DFT results

Q: What does DFT (r2SCAN) give for TiV2W in P4/mmm?
A: The ρλ figure of merit along the worst transport axis is 7.98 ×10⁻¹⁶ Ω m² and the spin polarization of the current is 1 %.

Q: What does DFT (r2SCAN) give for Pt6AuSn in P4/mmm?
A: The lightness in the CIE L*a*b* color space is 84, the a* value is -2, the CIELAB b* (+ yellow, − blue) is 5 and the metric chroma C*_ab is 5.

Q: What does hybrid DFT (HSE06) give for Al4IrPt4Rh in C2/m?
A: The calculated band gap is 0.00 eV.

Q: What does DFT (r2SCAN) give for SnTa3 in Pm-3n?
A: The E_form is -0.08 eV/atom.

Experiment gives MoO3 (Pnma) an electronic permittivity of 5.7 and a refractive index of 2.3.
Task: estimate the hybrid DFT (HSE06) result for molybdenum trioxide in Pc.
Answer: high-frequency relative permittivity 5.05, index of refraction (n) 2.25, double refraction 0.532, optical reflectivity at photon energies below E_g 0.147 and electronic polarizability volume 6.89 Å³ per formula unit

Q: What does r2SCAN+rVV10 give for C12H16ClN in P21?
A: The n(Cl 3p) per atom summed over filled states is 5.7 and the occupied Cl 3p band center relative to the valence band maximum is -0.71 eV.

Task: estimate the r2SCAN+rVV10 result for C12H9Br2NO2S in P-1.
Answer: n(C 2p) per atom summed over filled states 2.8, occupied C 2p band center relative to the valence band maximum -4.79 eV, n(H 1s) per atom summed over filled states 0.7, occupied H 1s band center relative to the valence band maximum -6.02 eV, n(O 2p) per atom summed over filled states 4.8 and occupied O 2p band center relative to the valence band maximum -3.87 eV

Q: What does DFT (r2SCAN) give for NRh2Ta4 in Fd-3m?
A: The N(E_F) including spin-orbit coupling is 0.84 per eV per atom and the SOC-corrected cohesive energy is 7.21 eV/atom.

Q: What does DFT (r2SCAN) give for AsNbTi in Pmmn?
A: The n(As 4p) per atom summed over filled states is 3.8 and the mean energy of the filled arsenic 4p states measured from the Fermi level is -4.44 eV.

Q: What does hybrid DFT (HSE06) give for AuBa2BiPd6 in R-3?
A: The calculated band gap is 0.00 eV.

Q: What does r2SCAN+SOC give for p-type carriers in NbO6SbTi in P-1?
A: The Seebeck coefficient S at T = 600 K and doping concentration 1e+18 cm⁻³ is 674 uV/K, the Seebeck coefficient S at T = 600 K and doping concentration 1e+19 cm⁻³ is 476 uV/K, the Seebeck coefficient S at T = 600 K and doping concentration 1e+20 cm⁻³ is 280 uV/K and the Seebeck coefficient S at T = 600 K and doping concentration 1e+21 cm⁻³ is 103 uV/K.

Q: What does r2SCAN+rVV10 give for CuHo2KSe4 in Cmcm (T/K = 600)?
A: The a-axis lattice thermal conductivity of a single 100 nm grain is 1.4 W m-1 K-1, the b-axis lattice thermal conductivity of a single 100 nm grain is 0.64 W m-1 K-1 and the grain-interior phonon thermal conductivity parallel to c at 100 nm grain size is 0.73 W m-1 K-1.

Q: What does DFT (r2SCAN) give for Ga2AsSb(001) with a CaGe overlayer?
A: The γ_int is -0.19 J m⁻².

Task: estimate the hybrid DFT (HSE06) result for α-tetraphosphorus tetrasulfide in C2/c.
Answer: calculated minimum direct band gap 2.94 eV and calculated energy gap including spin-orbit interaction 2.89 eV

Q: What does DFT (r2SCAN) give for Hf2MgN6Zr3 in C2/m?
A: The R at λ = 450 nm is 24 %, the R at λ = 550 nm is 72 %, the R at λ = 633 nm is 80 % and the R at λ = 650 nm is 81 %.

Task: estimate the hybrid DFT (HSE06) result for an interstitial aluminum atom in TiO2 glass (remark: this method failed its lab check; a learned potential made the glass; the carrier often lies away from the defect).
Answer: site-to-site standard deviation of the ε(+3/+2) transition level relative to the valence band maximum 0.12 eV and site-to-site standard deviation of the ε(+2/+1) transition level relative to the valence band maximum 0.02 eV

Task: estimate the r2SCAN and r2SCAN+rVV10 result for CsGeTaS5 in P-1 (remark: has imaginary modes).
Answer: high-frequency relative permittivity 6.40, index of refraction (n) 2.53, double refraction 0.965, optical reflectivity at photon energies below E_g 0.188, electronic polarizability volume 31.8 Å³ per formula unit and frequency of the highest polar LO mode 436 cm^-1

Q: What does r2SCAN+rVV10 give for a film of Ia-3 Gd2O3(110) on Fm-3m PbS(100)?
A: The work of separation is 0.80 J m⁻², the shortest distance across the interface is 2.31 Å and the interface dipole barrier is -1.33 eV.

Experiment gives Sn2P2Se6 (P21/c) a density of 5.056 g/cm³ (single crystal, calculated from X-ray cell).
Q: What does r2SCAN+rVV10 give for tin selenohypodiphosphate in P21/c?
A: The convex hull distance ΔE_hull is 12 meV per atom, the cohesive energy is 3.32 eV/atom, the ρ is 4.97 g/cm3 and the SOC-corrected formation energy is -0.288 eV/atom.

Task: estimate the DFT (r2SCAN) result for a pair made of a missing oxygen atom and an aluminum-for-gallium substitution in monoclinic gallium oxide (remark: Al_Ga–v_O(+2) has rearranged away from the named sites).
Answer: pairing energy for Al_Ga^{0} + v_O^{+2} -> (Al_Ga-v_O)^{+2} (energy cost of separating the pair) 0.03 eV

Task: estimate the r2SCAN+SOC result for CrF6HgMo in P-31c.
Answer: Cr orbital moment for magnetization along the c axis -0.027 μ_B, Mo orbital moment for magnetization along the c axis -0.079 μ_B, orbital moment μ_L of Cr with magnetisation parallel to [1 −1 0] -0.025 μ_B and orbital moment μ_L of Mo with magnetisation parallel to [1 −1 0] -0.066 μ_B

Q: What does r2SCAN+rVV10 give for BiCdHSr in P4/nmm?
A: The E_form is -0.58 eV/atom.

Task: estimate the DFT (LDA) result for CoNi3Se4 in P-43m (-0.5% biaxial strain in the (110) plane).
Answer: net magnetic moment μ 0.14 μB/atom

Q: What does the Bethe-Salpeter equation for an X-ray absorption spectrum (on r2SCAN's bands) give for CCl2Ho2 in R-3m?
A: The BSE-calculated cross-section σ at the first peak of the chlorine K-edge NEXAFS spectrum is 0.17 Mb.